Calculated properties

CdInNO (Pmc21) was studied in SevenNet-l3i5 (machine-learned potential), where its volume equals 16.7 Å³/atom.
The H interstitial in OPYZn (R-3m) (growth conditions most conducive to defect formation) was studied in r²SCAN with HSE06 band edges, where its formation energy with Fermi level at valence band top (charge +1) equals 1.32 eV and its formation energy with Fermi level at valence band top (charge -1) equals 1.78 eV.